YFeCoB$_2$ (I-4m2, tetragonal) was studied in DFT-r2SCAN, where its total spin moment equals 0.00 μB per formula unit. Within DFT-r2SCAN, BaZnAsF (P4/nmm, tetragonal) is found to have a total magnetic moment of 0.00 μB per formula unit. BaGa$_5$Si$_3$ (P2$_1$/m, monoclinic) was studied in DFT-r2SCAN, where its total spin moment equals 0.00 μB/formula unit. Ni$_2$PdO$_4$ (Cmmm, orthorhombic) was studied in DFT-HSE06 (remark: not the ground state), where its total spin moment equals 4.00 μB per formula unit. Zr$_5$Sb$_4$ (P6$_3$/mcm, hexagonal) was studied in r2SCAN+rVV10, where its net moment m per formula unit equals 0.00 Bohr magnetons. SrPtP (P2$_1$3, cubic) was studied in DFT-r2SCAN, where its total magnetic moment equals 0.00 μB per formula unit. Within DFT-r2SCAN, BaLaZnRuO$_6$ (I-4, tetragonal) is found to have a total magnetic moment of 0.00 μB/formula unit. Within r2SCAN+rVV10, Pd$_{12}$GaTe$_{20}$Cl$_3$ (P-3m1, trigonal) is found to have a net moment m per formula unit of 0.00 Bohr magnetons. Within DFT-r2SCAN, Ca$_2$AlOsO$_6$ (P2$_1$/c, monoclinic) is found to have a magnetic moment of 0.00 μB per formula unit. CsRbKP (F-43m, cubic) was studied in DFT-r2SCAN, where its M$_{tot}$ equals 0.00 μB per formula unit. Fe$_2$ScSbS$_5$ (P-1, triclinic) was studied in r2SCAN+rVV10, where its total spin moment per formula unit equals 0.00 μB. Pt$_4$InBi$_2$Te (P-6m2, hexagonal) was studied in DFT-r2SCAN, where its net moment equals 0.00 μB/formula unit. Co$_3$ZnC (Pm-3m, cubic) was studied in DFT (LDA) (remark: other calculations of this phase find no net moment), where its magnetic moment per formula unit equals 0.85 μB. Within DFT-r2SCAN, Li7VN4 (P42/nmc) is found to have a magnetic moment of 0.00 μB per formula unit. Mo2Ru7Co (P3m1) was studied in OFR2 (remark: another spin order may be lower), where its total magnetic moment equals 0.78 μB per formula unit. Within r2SCAN+rVV10, CrS2 (Pa-3) is found to have a net moment of 2.05 μB/formula unit.